DFT results

| crystal | symmetry | method | result |
|---|---|---|---|
| Hf<sub>2</sub>TiNbN | No. 123 | SevenNet-0 (machine-learned potential) | conventional cell volume (5 atoms) 86.92 Å³ |
| K2PbCl6 | P21/c | r²SCAN+rVV10 | unit cell volume 506.3 Å³; number of atoms in the cell 18; volume per atom 28.13 Å³ |
| Ga<sub>2</sub>Se<sub>2</sub>Te | No. 166 | LDA | volume of the conventional unit cell (hexagonal axes, 15 atoms) 338.5 Å³; volume per atom 22.57 Å³ |
| Mn<sub>3</sub>Ni<sub>3</sub>BiP<sub>2</sub> | No. 174 | PBE | volume of the conventional unit cell 121.6 Å³; number of atoms in the cell 9 |
| NaPdIO<sub>6</sub> | No. 163 | r2SCAN | unit cell volume 233.5 Å³; number of formula units Z 2 |
| Ba<sub>7</sub>Bi<sub>3</sub>O<sub>2</sub> | No. 139 | r²SCAN+rVV10 | unit cell volume 835.0 Å³; number of formula units Z 2 |
| K<sub>3</sub>As | No. 194 | vdW-DF3-opt2 | volume of the unit cell (Z = 2) 291.3 Å³; volume per atom 36.41 Å³ |
| HfZrSe<sub>4</sub> | No. 11 | PBE+D3(BJ) | volume of the conventional unit cell 291.0 Å³; number of formula units Z 2; volume per atom 24.25 Å³ |